{"compound": "InSi2NbO8", "space_group": "I-4m2", "method": "GGA-PBEsol", "volume of the unit cell (24 atoms) [Å³]": 255.1, "volume per atom [Å³]": 10.63}
{"compound": "hcp Zn", "method": "PET-OMat-S (machine-learned potential)", "remark": "doubtful: it relaxed to a cell whose proportions differ from the given one's by over 8%", "unit-cell volume (2 atoms) [Å³]": 30.14}
{"compound": "Bi12HfO20", "space_group": "I23", "method": "r²SCAN", "cell volume V [Å³]": 1079, "number of atoms in the cell": 66}
{"compound": "Ta10Nb5HgBi2", "space_group": "P4/mmm", "method": "r²SCAN", "conventional cell volume [Å³]": 362.7, "number of atoms in the cell": 18, "volume per atom [Å³]": 20.15}
{"compound": "Sn2STe", "space_group": "P4/mmm", "method": "r²SCAN", "conventional cell volume [Å³]": 114.5, "number of formula units Z": 1}
{"compound": "SrCa5O6", "space_group": "C2/m", "method": "r²SCAN", "volume of the conventional unit cell [Å³]": 343.9, "number of formula units Z": 2}
{"compound": "FeF3", "space_group": "R3", "method": "r2SCAN+U", "unit-cell volume (hexagonal axes, 60 atoms) [Å³]": 736.2}
{"compound": "chalcopyrite CdSiAs2", "space_group": "I-42d", "method": "HSE", "volume of the conventional unit cell [Å³]": 383.5, "number of atoms in the cell": 16, "volume per atom [Å³]": 23.97}